Au4Ti5N4 (gold titanium nitride) (space group R-3m, rhombohedral)
functional: r²SCAN
density: 11.00 g/cm3
ΔE vs. competing phases: 29 meV/atom
E_coh: 5.61 eV atom⁻¹
density of states at the Fermi level: 0.56 per eV per atom

barium dibromide (space group P-3m1, trigonal)
functional: the Bethe-Salpeter equation (on r2SCAN's bands)
lowest singlet exciton binding energy from the Bethe–Salpeter equation: 0.702 eV
energy of the lowest singlet exciton relative to the lowest triplet: 164.6 meV

Rb2Ga12Se13 (rubidium gallium selenide) (space group Amm2, orthorhombic)
functional: r2SCAN+rVV10
net spin moment: 0.00 μB/atom

ZnCa2Si3N6 (space group P1, triclinic)
functional: PBE
density: 3.66 g/cm3
ΔE vs. competing phases: 8 meV/atom
E_coh: 5.24 eV atom⁻¹

SnSiO4 (space group P-421m, tetragonal), (100) facet, film thickness 9.1 Å
functional: PBE+D3
remark: doubtful: it includes the strain energy of another functional's geometry
γ_surf: 1.08 J m-2

CdAgSb2O7 (space group Imma, orthorhombic), neutral point defect v_{O}, at the O-rich extreme
functional: r²SCAN
formation enthalpy: 1.13 eV

tetragonal zirconium(IV) oxide
functional: WC
K0: 206 GPa
measured: ZrO2 (ZrO2 type, 7-coordinated, P21/c): bulk modulus = 210 GPa

cubic NbEuO3
functional: r²SCAN
remark: the magnetic order is undecided
net spin moment: 1.39 μB/atom